{"compound": "Ag(100)|MgO|NiO at −0.6% strain", "method": "PBE+U", "work function W [eV]": 3.70, "E_order [meV]": 63.7, "film force per width F/w [N/m]": -0.813, "ideal work of separation [J m-2]": 0.332}
{"compound": "+1.5%-strained Rh/Co₁/Ni₂/Re₁/Ag₂ heterostructure", "method": "spin-polarised PBEsol", "work function W [eV]": 4.71, "ideal work of separation of the cap layer [J m-2]": 6.20}